Calculated properties

## MgZr4Cu (P4/mmm)
DFT (LDA) results
volume of the unit cell (Z = 1): 119.5 Å³

## Mg2Ga (P-62m, No. 189)
DFT (PBEsol) results
volume of the unit cell: 176.5 Å³
number of formula units Z: 3

## Ba3RuO6 (P21/c, No. 14)
r2SCAN+rVV10 results
volume of the unit cell: 329.0 Å³
number of formula units Z: 2
volume per atom: 16.45 Å³

## CaYAuSn (F-43m)
DFT (PBEsol) results
volume of the unit cell (Z = 4): 391.4 Å³
volume per atom: 24.46 Å³

## SnSi5 (Cmc21, No. 36)
rSCAN results
volume of the unit cell: 568.1 Å³
number of formula units Z: 4

## MoRhCu2 (P4/mmm, No. 123)
PET-MAD-S 1.6 (machine-learned potential) results
volume of the unit cell: 53.65 Å³
number of formula units Z: 1
volume per atom: 13.41 Å³

## CrVO4-type TiPO4 (Cmcm, No. 63)
r2SCAN+U results
volume of the unit cell: 270.7 Å³
number of formula units Z: 4
volume per atom: 11.28 Å³

## Cs4Zn2SnSi (Amm2)
SevenNet-l3i5 (machine-learned potential) results
remark: doubtful: it relaxed to a cell whose proportions differ from the given one's by over 8%
volume of the unit cell: 676.2 Å³
number of formula units Z: 2

## Np2Rh2Sn (P4/mbm, No. 127)
DFT (PBEsol) results
volume of the unit cell (Z = 2): 197.7 Å³

## Cu2InGaO4 (P2/m, No. 10)
DFT (PBEsol) results
volume of the unit cell (8 atoms): 98.24 Å³

## KLi2SbSe4 (I-42m, No. 121)
PET-OMAD-S (machine-learned potential) results
volume of the unit cell: 427.4 Å³
number of atoms in the cell: 16
volume per atom: 26.71 Å³

## InGaP2O8 (C2, No. 5)
DFT (LDA) results
volume of the unit cell: 327.5 Å³
number of atoms in the cell: 24